When C11H14BrNO3 (P21) is calculated with HSE06, the calculated minimum direct energy gap is 5.76 eV and the bandgap calculated with spin–orbit coupling (SOC) is 5.71 eV.
We ran r²SCAN+rVV10 shifted to the HSE06 gap on CdCeCsSe3 (Cmcm) and found that its RI (long-wavelength limit) is 2.11, its electronic dielectric constant is 4.45, its 589 nm refractive index is 2.18, its long-wavelength birefringence is 0.087, its Δn(589 nm) is 0.100 and its constringence is 23.
When Cl6Pu2Tl (P-31m) is calculated with r²SCAN+rVV10, the N(E_F) with SOC is 0.74 per eV per atom.
When the ZrIr3/Si (111) contact is calculated with r2SCAN, the interfacial energy is -0.36 J/m^2.
We ran r²SCAN+rVV10 on BiMg5Sb2 (Immm) and found that its main component V_zz of the EFG tensor at Bi is -36.4 ×10²¹ V/m², its quadrupole asymmetry parameter for bismuth is 0.05, its magnitude of the Bi quadrupole coupling constant is 371 MHz, its highest pure quadrupole resonance frequency of bismuth is 61.9 MHz, its main component V_zz of the EFG tensor at Sb is 11.6 ×10²¹ V/m² and its quadrupole asymmetry parameter for antimony is 0.40.
When AgCu2PS4 (I-42m) is calculated with r²SCAN + spin-orbit coupling, the intrinsic Seebeck coefficient along the a axis at 900 K is -372 uV/K and the Seebeck coefficient S_c of the undoped material at 900 K is -253 uV/K.
When VNi6Pd (P4/mmm) is calculated with r²SCAN + spin-orbit coupling, the magnetocrystalline anisotropy coefficient is -0.17 MJ/m³, the magnetic anisotropy ΔE is -0.014 meV per magnetic atom and the spin contribution to the magnetization is 0.15 T.
When InMgSr6 (I4/mmm) is calculated with r2SCAN, the shortest Sr–In distance is 3.56 Å, the shortest Sr–Mg distance is 3.56 Å and the NN Sr–Sr separation is 3.99 Å.